{"compound": "Y3PdZn3Si2", "space_group": "P-62m, no. 189", "method": "r2SCAN meta-GGA", "superconducting temperature at other mu star (0.10) [K]": 0.97, "superconducting temperature at other mu star (0.16) [K]": 0.18}